First-principles data

AM05 run on yttrium dialuminide in No. 227 finished: cell volume (24 atoms) = 475.8 Å³, volume per atom = 19.83 Å³
DFT (LDA) run on rutile hafnium oxide in No. 136 finished: cell volume (6 atoms) = 71.62 Å³
DFT-r2SCAN run on HfTa₂Sn₃ in No. 12 finished: cell volume = 2016 Å³, number of atoms in the cell = 96
DFT-r2SCAN run on CaYPdZn in No. 38 finished: cell volume (Z = 2) = 189.4 Å³